[r2SCAN] Ti4In3B2 (P6_3/mmc): E_f = -0.38 eV/atom
[r²SCAN+rVV10] La2Ni2I (P-6m2): average volume per atom = 25.6 A^3/atom
[r2SCAN] TiVMoMn (F-43m): average volume per atom = 14.4 A^3/atom
[r²SCAN with HSE06 band edges] CaSnF6 (R-3), F vacancy, in the growth that favours it most: defect formation energy of the +1 charge state for EF at the valence band edge = -3.57 eV, defect formation energy of the 0 charge state for EF at the valence band edge = 1.86 eV, defect formation energy of the -1 charge state for EF at the valence band edge = 7.95 eV
[r2SCAN] YScPd2Sb2 (Pm): energy above the convex hull = 11 meV per atom, cohesive energy = 4.75 eV/atom, density = 7.26 g/cm3, heat of formation with spin-orbit effects included = -1.178 eV/atom
[r2SCAN] Y6MgCo2 (Immm): mean Y Bader volume = 23.2 Å3, mean Mg Bader volume = 33.8 Å3, mean Co Bader volume = 30.7 Å3
[PBEsol] YScSbAsO8 (I-4m2): compression modulus = 145 GPa
[r2SCAN] Cs2LiCu5Se6 (P-4m2): compression modulus = 30 GPa
[r2SCAN] ErPt3Al5 (Pnma): Er-5d N(EF) per eV per Er atom = 0.51, Pt-5d N(EF) per eV per Pt atom = 0.14, Al-3p N(EF) per eV per Al atom = 0.25
[HISS+SOC] Pt5Pd (Cmmm): average volume per atom = 14.9 A^3/atom
[r2SCAN] Pt3Rh (Pm-3m), lattice fixed to that of Mn3Rh: lowest optical phonon frequency at Γ (imaginary shown as negative) = 225.0 cm-1
[r2SCAN] TiSn7O16 (Immm): compression modulus = 210 GPa
[r²SCAN+rVV10] TiNbSe4 (P2/m): mean imaginary part of the interband dielectric function from 800 to 2500 nm = 14
[r2SCAN] HfPN3 (C2/c): 5d orbital population per Hf atom (occupied states) = 2.0, occupied Hf 5d band center relative to the valence band maximum = -3.58 eV, 3p orbital population per P atom (occupied states) = 1.3, occupied P 3p band center relative to the valence band maximum = -6.23 eV, 2p orbital population per N atom (occupied states) = 4.3, occupied N 2p band center relative to the valence band maximum = -3.27 eV
[r²SCAN + SOC] Pt2SeS3 (C2/m), electrons (remark: The undoped crystal's own electrons and holes change the coefficient by 10 μV/K or more up to 10¹⁸ per cm³ at 900 K, and the second set's often at heavier doping and lower temperature too. Those values hang on the gap, and on giving electrons and holes the same relaxation time. r2SCAN usually makes a gap too narrow. HSE06 gives these bands a gap of 1.45 eV): absolute Seebeck coefficient S(T = 300 K) at doping level N = 1e+18 cm⁻³ = -573 uV/K, absolute Seebeck coefficient S(T = 300 K) at doping level N = 1e+19 cm⁻³ = -376 uV/K, absolute Seebeck coefficient S(T = 300 K) at doping level N = 1e+20 cm⁻³ = -191 uV/K, absolute Seebeck coefficient S(T = 300 K) at doping level N = 1e+21 cm⁻³ = -69 uV/K
[PET-MAD-S 1.6 (machine-learned potential)] Sc3As2S (Immm), pressure: 20 GPa: average volume per atom = 16.5 A^3/atom
[BEEF-vdW] La2Ag2SiZn (P3m1): DOS near EF (about ±0.2 eV) = 0.956 states/eV per atom
[r²SCAN+rVV10] amorphous Ge30Te57Se13 (remark: a learned potential made the glass; this method failed its lab check; its conductivities tend to be low): κAF at 600 K = 0.134 W m-1 K-1
[r²SCAN+rVV10] AgMg2AlSe4 (I-42m): density = 4.12 g/cm3, energy relative to competing phases = 10 meV per atom, cohesive energy = 3.75 eV/atom
[r²SCAN+rVV10] CoGa2Se4 (P-3m1): E_f = -0.56 eV/atom
[r2SCAN] BaAl2Sb2O7 (R32): avg. Bader charge (Ba) = 1.71 e, avg. Bader charge (Al) = 2.56 e, avg. Bader charge (Sb) = 1.87 e, avg. Bader charge (O) = -1.51 e
[DD-RSH-CAM+SOC] Cs3H2F (Immm), +1.5% biaxial strain in (001), no Poisson relaxation: calculated band gap = 5.50 eV
[HSE06] LaBiCu2O2Se2 (P4mm), N-on-O substitution: acceptor ionization energy (0/−) = 0.01 eV, transition level ε(0/−) measured down from the CBM = 1.00 eV
[Boltzmann equation in r²SCAN] AgZn2BO4 (I-42m): r2SCAN BTE coherent share of κ_lat at 300 K = 3.19 %, r2SCAN Boltzmann-transport lattice thermal conductivity anisotropy (highest/lowest direction) at 300 K = 1.36, lattice thermal conductivity along the least conductive direction at 300 K (BTE, r2SCAN) = 5.26 W m-1 K-1, mean ratio of phonon line width to phonon frequency at 300 K (DFT-BTE, r2SCAN) = 2.00 %, isotropic average of the lattice thermal conductivity tensor at 300 K (Boltzmann transport, r2SCAN meta-GGA) = 6.52 W m-1 K-1, average lattice thermal conductivity at 300 K for a grain size of 20 nm (r2SCAN) = 2.9 W m-1 K-1
[r2SCAN] Co3Zn2 (R-3m): ρ × λ (worst axis) = 12.4 ×10⁻¹⁶ Ω m², current spin polarisation P = 26 %
[r²SCAN with HSE06 band edges] Ge2ON2 (Cmc2_1), Er-on-Ge substitution (remark: further charges may be stable; 4f levels left out): acceptor ionization energy (0/−) = 1.43 eV, transition level ε(0/−) measured down from the CBM = 3.00 eV
[r2SCAN] CaPdRuSi2 (I-4m2): lowest optical phonon frequency at Γ (imaginary shown as negative) = 162.0 cm-1
[r2SCAN] K3Ag2PbF9 (P-3m1): 3p orbital population per K atom (occupied states) = 6.0, occupied K 3p band centre relative to EF = -13.06 eV, 4d orbital population per Ag atom (occupied states) = 9.6, occupied Ag 4d band centre relative to EF = -2.37 eV, 6s orbital population per Pb atom (occupied states) = 1.4, occupied Pb 6s band centre relative to EF = -6.32 eV
[r2SCAN] Cs2Mo3O10 (C2/c): average volume per atom = 19.5 A^3/atom
[r2SCAN] Hf5ZnIn4 (P4/mmm): mean Hf Bader volume = 18.1 Å3, mean Zn Bader volume = 18.9 Å3, mean In Bader volume = 24.1 Å3
[r2SCAN] LaRh5SbP2 (P4/mmm), 121Sb Mössbauer parameters: isomeric shift of Sb referred to InSb = 2.41 mm/s, e²qQ for Sb = 1.61 mm/s, zz component of the Sb electric-field-gradient tensor in its principal axis system = -3.67 ×10²¹ V/m², asymmetry parameter of the electric field gradient at Sb = 0.00
[r²SCAN+rVV10] NiPdTe4 (P2/m): σ_abs/V for a small spherical nanoparticle in water at λ = 400–700 nm = 18 μm²/μm³, σ_abs/V for a small spherical nanoparticle in water at λ = 700–1350 nm = 3.4 μm²/μm³